First-principles data

We ran DFT-PBEsol on wurtzite cadmium(II) selenide (space group P6₃mc, no. 186) and found that its unit cell volume (4 atoms) is 112.5 Å³ and its volume per atom is 28.13 Å³.

When C₁₆H₄Cl₄N₄ (space group P1̄, no. 2) is calculated with HSE06+D3, the unit cell volume (Z = 1) is 368.6 Å³.

We ran PET-OMat-S (machine-learned potential) on SnFeLa₂O₆ (space group R3̄, no. 148) (remark: not the ground state) and found that its unit cell volume (hexagonal axes) is 407.5 Å³ and its number of atoms in the cell is 30.

We ran DFT (r2SCAN) on Zn₅Ag₂Ir (space group I4/mmm, no. 139) and found that its unit cell volume is 233.0 Å³, its number of formula units Z is 2 and its volume per atom is 14.56 Å³.

When Cu3NbSe3S (space group R3m) is calculated with PET-OMat-S (machine-learned potential), the unit cell volume (hexagonal axes) is 541.1 Å³ and the number of formula units Z is 3.

When TiNiSb (space group F-43m) is calculated with DFT (r2SCAN), the unit cell volume is 206.5 Å³, the number of formula units Z is 4 and the volume per atom is 17.21 Å³.

We ran EAM (force field) on AlCu₂Ti (space group P4/mmm, no. 123) and found that its unit cell volume (Z = 1) is 58.31 Å³.

We ran revTPSS on fluorite-type strontium dichloride (space group Fm3̄m, no. 225) and found that its unit cell volume (Z = 4) is 343.9 Å³ and its volume per atom is 28.66 Å³.

When Cs6Li5AlAs2Te2S2 (space group Pccm) is calculated with r²SCAN+rVV10, the unit cell volume (Z = 2) is 1065 Å³.

When Fr₅BrClI₃ (space group Cm, no. 8) is calculated with hybrid DFT (HSE06), the unit cell volume is 1142 Å³, the number of formula units Z is 2 and the volume per atom is 57.08 Å³.

When AlB2-type scandium diboride (space group P6/mmm, no. 191) is calculated with DFT-PBE, the unit cell volume is 30.20 Å³ and the number of formula units Z is 1.

When Au₅ZnP (space group P4/mmm, no. 123) is calculated with DFT (r2SCAN), the unit cell volume is 122.3 Å³ and the number of formula units Z is 1.

When FePt (space group R3̄m, no. 166) is calculated with MACE-MPA-0 (machine-learned potential) (remark: not the ground state), the unit cell volume (hexagonal axes) is 168.6 Å³ and the number of atoms in the cell is 12.

We ran DFT (r2SCAN) on Rh₂CaP₂ (space group P3₂21, no. 154) and found that its unit cell volume is 264.3 Å³, its number of formula units Z is 3 and its volume per atom is 17.62 Å³.

When Y4Hf2TiSnO14 (space group C2/m) is calculated with DFT-PBE, the unit cell volume (44 atoms) is 570.7 Å³ and the volume per atom is 12.97 Å³.

When C2O2S3 (space group P21) is calculated with r²SCAN+D4, the unit cell volume is 255.4 Å³, the number of formula units Z is 2 and the volume per atom is 18.24 Å³.